DFT results

| Compound | Symmetry | Method | Energy above hull [meV/atom] | Cohesive energy [eV/atom] | States at Fermi level [per eV per atom] | Unenhanced Sommerfeld coefficient [mJ/(mol K²)] | Density [g/cm³] |
|---|---|---|---|---|---|---|---|
| Ni₂Si₃Sr₃ | Cmcm, no. 63 | r2SCAN | 129 | 4.01 | 0.59 | 11.20 | 4.37 |